Mg3WO6 (R3) | r2SCAN+rVV10 | unit cell volume (hexagonal axes, Z = 3) 312.6 Å³
Ag1 In1 Li1 Zn1 (F4̄3m) | HSE12 | unit cell volume 276.1 Å³ | number of formula units Z 4 | volume per atom 17.26 Å³
Ge1 Si2 Sn1 (Pmm2) | rev-vdW-DF2 | conventional cell volume 196.2 Å³ | number of atoms in the cell 8 | volume per atom 24.52 Å³
Ag1 Ga3 Y2 Zn4 (P4̄m2) | r2SCAN | cell volume V 182.5 Å³ | number of formula units Z 1 | volume per atom 18.25 Å³